Computed values

Q: What does r²SCAN give for Nb4AlC2S [P-6m2]?
A: The Nb 4d projected DOS at the Fermi level (states/eV per Nb atom) is 0.46, the Al 3p projected DOS at the Fermi level (states/eV per Al atom) is 0.11, the C 2p projected DOS at the Fermi level (states/eV per C atom) is 0.060 and the S 3p projected DOS at the Fermi level (states/eV per S atom) is 0.087.

Q: What does r²SCAN+rVV10 give for HfN(100) grown on FeSi(100)?
A: The minimum distance across the interface d_min is 2.06 Å and the interfacial dipole energy is -1.75 eV.

Task: estimate the r²SCAN+rVV10 result for Rb3ScU2S6 [#12].
Answer: ΔHf -1.8 eV per atom

Q: What does r²SCAN give for TiGaAl [#141]?
A: The shear modulus G is 83 GPa and the Young modulus is 202 GPa.

Q: What does r²SCAN+rVV10 give for Ba6Pt2PI3 [#12]?
A: The principal EFG component Vzz at the P site is 0.88 ×10²¹ V/m² and the ηQ(P) is 0.03.

Q: What does r²SCAN give for La4NiO8 [#65] (-1% strain applied along the [001] axis)?
A: The strain energy is 0.684 meV per atom and the uniaxial stress (+ tensile, − compressive) is -1.457 GPa.

Task: estimate the r²SCAN result for Sc2Co5ZnB2 [#127].
Answer: 3d orbital population per Sc atom (occupied states) 2.0, barycentre of the filled part of the Sc 3d band referenced to the Fermi energy -2.35 eV, 3d orbital population per Co atom (occupied states) 7.9, barycentre of the filled part of the Co 3d band referenced to the Fermi energy -1.85 eV, 3d orbital population per Zn atom (occupied states) 9.9 and barycentre of the filled part of the Zn 3d band referenced to the Fermi energy -6.93 eV

Task: estimate the r²SCAN result for α-strontium monouranate.
Answer: maximum phonon wavenumber 751 cm⁻¹, maximum longitudinal phonon frequency at the Gamma point 751 cm⁻¹, DOS-weighted average phonon frequency ωav 321 cm⁻¹, ΘD from the first moment of the phonon DOS 616 K, largest phonon band gap 10 cm⁻¹ and zero-point energy 59.7 meV per atom

Q: What does r²SCAN give for Cu6TiNbSe8 [P-42m]?
A: The magnetization M is 0.0 Bohr magnetons per atom.

Task: estimate the r²SCAN+rVV10 result for WHfS2Se2 [#156].
Answer: mean density of states in a window of roughly ±0.2 eV centred on EF 0.263 states/eV per atom

Task: estimate the r²SCAN result for TiTaRh [#12].
Answer: absolute value of the nuclear quadrupole coupling constant of tantalum 719 MHz and highest-frequency Ta NQR line 154 MHz

Task: estimate the MACE-MPA-0 (machine-learned potential) result for FeNiSi2 [#123] (remark: without LO-TO splitting).
Answer: highest-frequency Γ mode without LO–TO splitting 366 cm⁻¹